| Crystal | Symmetry | Theory | Remark | Result |
|---|---|---|---|---|
| Zn5S4Se | R3m | SevenNet-l3i5 (machine-learned potential) | - | conventional cell volume (hexagonal axes) 627.3 Å³; number of formula units Z 3 |
| TaZrS$_{4}$ | P2/m | PBE+D3(BJ) | - | conventional cell volume (Z = 1) 119.5 Å³; volume per atom 19.92 Å³ |
| Cd$_{4}$Al$_{3}$GaBi$_{4}$Te$_{4}$ | R3m | r²SCAN | - | conventional cell volume (hexagonal axes) 1611 Å³; number of atoms in the cell 48 |
| SnZnSe$_{2}$ | P3m1 | rev-vdW-DF2 | - | conventional cell volume 223.4 Å³; number of formula units Z 2; volume per atom 27.92 Å³ |
| K2Li3Bi4 | I4/mmm | r²SCAN | - | conventional cell volume (Z = 2) 493.2 Å³ |
| Sb$_{4}$SeTe$_{5}$ | C2/m | LDA | - | conventional cell volume 609.1 Å³; number of formula units Z 2; volume per atom 30.46 Å³ |
| cuprous chromite | R$\bar{3}$m | r²SCAN | not the ground state | conventional cell volume (hexagonal axes) 131.8 Å³; number of formula units Z 3 |
| trigonal Mo2SSeTe2 | P3m1 | r2SCAN+rVV10 | - | conventional cell volume 133.8 Å³; number of formula units Z 1 |
| CaCd$_{2}$GeSi | I4mm | PBEsol | - | conventional cell volume 216.2 Å³; number of atoms in the cell 10 |
| CsLaTe$_{2}$ | R$\bar{3}$m | r2SCAN+rVV10 | - | conventional cell volume (hexagonal axes, 12 atoms) 514.4 Å³; volume per atom 42.87 Å³ |
| C5H9I4Hg2NO2 | P1 | SevenNet-0+D3(BJ) (machine-learned potential) | - | conventional cell volume (46 atoms) 770.9 Å³ |
| Ti7ReCo16Ge8 | Fm-3m | r²SCAN | - | conventional cell volume (Z = 4) 1572 Å³ |
| Ca2Pd2Sn | C2/c | r²SCAN | - | conventional cell volume 457.2 Å³; number of formula units Z 4 |
| InO(NO$_{3}$) | P$\bar{1}$ | r2SCAN+rVV10 | - | conventional cell volume 150.5 Å³; number of atoms in the cell 12 |
| RuPS | P21 | r²SCAN | - | conventional cell volume (Z = 4) 181.3 Å³ |
| Ni$_{3}$AgCu$_{4}$ | Pmm2 | HSE03 | doubtful | conventional cell volume (Z = 1) 101.7 Å³; volume per atom 12.71 Å³ |
| Ti$_{2}$WFe$_{3}$ | P4/mmm | BEEF-vdW | - | conventional cell volume (Z = 1) 79.17 Å³ |
| Ca$_{2}$TiMn$_{2}$O$_{8}$ | C2/m | PBEsol | - | conventional cell volume (Z = 2) 301.6 Å³ |
| HfCrIr2 | P4/mmm | r²SCAN | - | conventional cell volume 62.36 Å³; number of formula units Z 1 |
| HfPdCuIn | F$\bar{4}$3m | PET-OMAD-S (machine-learned potential) | - | conventional cell volume (16 atoms) 264.9 Å³; volume per atom 16.56 Å³ |
| Al4W5 | P-3m1 | r²SCAN | - | conventional cell volume 137.9 Å³; number of formula units Z 1; volume per atom 15.33 Å³ |
| Gd$_{8}$Hf$_{2}$CuSb$_{5}$ | I422 | PBE+U | - | conventional cell volume (Z = 2) 839.4 Å³ |
| In$_{2}$GaP$_{2}$As | Imm2 | PET-OMat-S (machine-learned potential) | - | conventional cell volume 305.5 Å³; number of atoms in the cell 12 |
| magnesium pyroborate | P2$_{1}$/c | PBE0 | - | conventional cell volume (Z = 4) 342.4 Å³ |